Computed values

## SrAg4CaO4 (C2)
MACE-MPA-0 (machine-learned potential) results
conventional cell volume (20 atoms): 368.8 Å³
volume per atom: 18.44 Å³

## hexagonal TiCrGe (P-62m)
r2SCAN+rVV10 results
conventional cell volume: 134.1 Å³
number of formula units Z: 3

## rock-salt SrO (Fm-3m)
PET-MAD-S 1.6 (machine-learned potential) results
conventional cell volume (Z = 4): 137.8 Å³

## Ta2TiC3 (P4/nmm)
BEEF-vdW results
conventional cell volume: 131.0 Å³
number of atoms in the cell: 12

## monoclinic Ga$_{5}$Ge$_{2}$ (P2$_{1}$/c)
r²SCAN results
conventional cell volume: 640.9 Å³
number of formula units Z: 4

## triclinic C$_{9}$H$_{14}$CdKN$_{3}$O$_{10}$ (P-1)
r2SCAN+rVV10 results
conventional cell volume: 715.9 Å³
number of atoms in the cell: 76

## triclinic In$_{2}$P$_{2}$S$_{2}$Te$_{5}$Se (P1)
PET-OMAD-S+D3(BJ) (machine-learned potential) results
conventional cell volume: 331.6 Å³
number of formula units Z: 1

## cubic Ga$_{4}$O (P-43m)
LDA results
conventional cell volume (5 atoms): 81.50 Å³
volume per atom: 16.30 Å³

## Ca3PrPd2Hg2 (P4/mmm)
r²SCAN results
conventional cell volume: 195.4 Å³
number of atoms in the cell: 8
volume per atom: 24.43 Å³

## double perovskite Sr$_{2}$CoNbO$_{6}$ (Fm-3m)
GGA-PBEsol results
conventional cell volume (Z = 4): 459.9 Å³

## cubic NaAg$_{3}$HfTe$_{4}$ (P-43m)
r²SCAN results
conventional cell volume: 292.8 Å³
number of atoms in the cell: 9

## trigonal MoAlN$_{2}$ (P3m1)
GGA-PBEsol results
conventional cell volume (Z = 1): 44.18 Å³

## monoclinic RuCoIrNiSi$_{8}$ (P2/m)
r²SCAN results
conventional cell volume (12 atoms): 166.2 Å³

## Sc2In2AlN5 (R-3m)
MACE-MPA-0 (machine-learned potential) results
conventional cell volume (hexagonal axes): 343.6 Å³
number of formula units Z: 3

## V6ZnAu (Pm-3)
GGA-PBEsol results
conventional cell volume: 107.9 Å³
number of formula units Z: 1

## rhombohedral calcium fluosilicate (R-3)
GGA-PBEsol results
conventional cell volume (hexagonal axes): 336.2 Å³
number of atoms in the cell: 24
volume per atom: 14.01 Å³

## orthorhombic La$_{3}$NiRh$_{2}$InSn$_{2}$ (Amm2)
r²SCAN results
conventional cell volume (Z = 2): 408.8 Å³

## orthorhombic LiLa$_{2}$O$_{3}$H (Immm)
GGA-PBEsol results
conventional cell volume: 168.9 Å³
number of atoms in the cell: 14

## rhombohedral Li$_{2}$Cd$_{3}$O$_{4}$ (R-3m)
r²SCAN results
conventional cell volume (hexagonal axes): 308.6 Å³
number of formula units Z: 3

## trigonal SrPbCu$_{2}$Sb$_{2}$ (P-3m1)
r²SCAN results
conventional cell volume: 152.8 Å³
number of formula units Z: 1
volume per atom: 25.47 Å³

## cubic ordered W$_{0.875}$Mo$_{0.125}$ (Pm-3)
PET-OMAD-S (machine-learned potential) results
conventional cell volume (8 atoms): 127.2 Å³
volume per atom: 15.89 Å³

## K3Pa3PuTe8 (R-3m)
r2SCAN+rVV10 results
conventional cell volume (hexagonal axes, 45 atoms): 1703 Å³
volume per atom: 37.84 Å³

## V12Rh3Ga (Pmmm)
r²SCAN results
conventional cell volume (16 atoms): 213.8 Å³
volume per atom: 13.36 Å³

## orthorhombic Ba$_{2}$In$_{2}$Se$_{5}$ (Pbca)
MS2 results
conventional cell volume: 2246 Å³
number of formula units Z: 8
volume per atom: 31.20 Å³